First-principles data

Pd3In7 in Im-3m, cubic
functional: DFT-r2SCAN
highest phonon frequency: 201 cm-1
mean phonon frequency: 108 cm-1
Debye temperature of the mean phonon frequency: 207 K
widest phonon gap: 0 cm-1
zero point energy: 20.1 meV/atom
isochoric specific heat at 298 K: 0.216 J/(g K)

TlCuZrSe3 in Cmcm
functional: DFT-r2SCAN
highest phonon frequency: 245 cm-1
highest longitudinal phonon frequency at gamma: 245 cm-1
mean phonon frequency: 121 cm-1
Debye temperature of the mean phonon frequency: 232 K
widest phonon gap: 0 cm-1
zero point energy: 22.5 meV/atom

LiNbO3-type zinc metatitanate in R3c, rhombohedral
functional: DFT-r2SCAN
highest phonon frequency: 791 cm-1
highest longitudinal phonon frequency at gamma: 791 cm-1
mean phonon frequency: 354 cm-1
Debye temperature of the mean phonon frequency: 680 K
widest phonon gap: 105 cm-1
zero point energy: 65.9 meV/atom

BaSrCu2Se2F2 in P4mm
functional: DFT-r2SCAN
highest phonon frequency: 368 cm-1
highest longitudinal phonon frequency at gamma: 368 cm-1
mean phonon frequency: 144 cm-1
Debye temperature of the mean phonon frequency: 277 K
widest phonon gap: 11 cm-1
zero point energy: 26.9 meV/atom

YbRu2P2 in I4/mmm, tetragonal
functional: DFT-r2SCAN
highest phonon frequency: 408 cm-1
mean phonon frequency: 227 cm-1
Debye temperature of the mean phonon frequency: 436 K
widest phonon gap: 72 cm-1
zero point energy: 42.3 meV/atom
isochoric specific heat at 298 K: 0.254 J/(g K)

Ba5Tm8Zn4O21 in I4/m, tetragonal
functional: DFT-r2SCAN
highest phonon frequency: 620 cm-1
highest longitudinal phonon frequency at gamma: 614 cm-1
mean phonon frequency: 276 cm-1
Debye temperature of the mean phonon frequency: 529 K
widest phonon gap: 0 cm-1
zero point energy: 51.3 meV/atom

AgCoCr4Se8 in F-43m, cubic
functional: DFT-r2SCAN
highest phonon frequency: 277 cm-1
mean phonon frequency: 168 cm-1
Debye temperature of the mean phonon frequency: 323 K
widest phonon gap: 17 cm-1
zero point energy: 31.3 meV/atom
isochoric specific heat at 298 K: 0.326 J/(g K)

diindium pentatelluride in I4/m, tetragonal
functional: r²SCAN+rVV10
highest phonon frequency: 197 cm-1
mean phonon frequency: 100 cm-1
Debye temperature of the mean phonon frequency: 192 K
widest phonon gap: 8 cm-1
zero point energy: 18.6 meV/atom
isochoric specific heat at 298 K: 0.197 J/(g K)

β-beryllium monoxide
functional: DFT-r2SCAN
highest phonon frequency: 1171 cm-1
highest longitudinal phonon frequency at gamma: 1171 cm-1
mean phonon frequency: 624 cm-1
Debye temperature of the mean phonon frequency: 1198 K
widest phonon gap: 0 cm-1
zero point energy: 116.1 meV/atom
observed: BeO (P63mc): Debye temperature 1200 K (calorimetric, from low-temperature specific heat); BeO (wurtzite, P63mc): zone-centre LO phonon 1095 cm⁻¹ (single crystal, E1)

Ca3NbO6 in P2_1/c, monoclinic
functional: DFT-r2SCAN
remark: has imaginary modes; may be too low, without LO-TO splitting
highest phonon frequency: 724 cm-1

Sc3As2S in Immm, orthorhombic
functional: DFT-r2SCAN
highest phonon frequency: 282 cm-1
mean phonon frequency: 199 cm-1
Debye temperature of the mean phonon frequency: 381 K
widest phonon gap: 0 cm-1
zero point energy: 36.9 meV/atom
isochoric specific heat at 298 K: 0.436 J/(g K)

HoWO4Cl in C2/m, monoclinic
functional: DFT-r2SCAN
highest phonon frequency: 1014 cm-1
highest longitudinal phonon frequency at gamma: 1009 cm-1
mean phonon frequency: 331 cm-1
Debye temperature of the mean phonon frequency: 635 K
widest phonon gap: 378 cm-1
zero point energy: 61.6 meV/atom